Formula  Space group  Method  Drude plasma frequency [eV]  Root-mean-square Fermi velocity [×10⁵ m/s]  Electrical resistivity times electron MFP [×10⁻¹⁶ Ω m²]  min. plasma freq. [eV]  Largest principal value of ωp [eV]  ρ0λ along the best axis [×10⁻¹⁶ Ω m²]
In₂Zn₃Sc₃  Cmcm  r²SCAN  3.01  3.18  18.6  2.85  3.15  16.7